Computed values

C15H12ClN3O (P-1, triclinic); r2SCAN+rVV10 shifted to the HSE06 gap; refractive index at long wavelengths: 1.84; electronic permittivity: 3.37; refractive index at 589 nm: 1.89; birefringence at long wavelengths: 0.457; birefringence at 589 nm: 0.520; Abbe number: 20
Ca19In8N7 (Fm-3m); r²SCAN; volume: 23 Å³/atom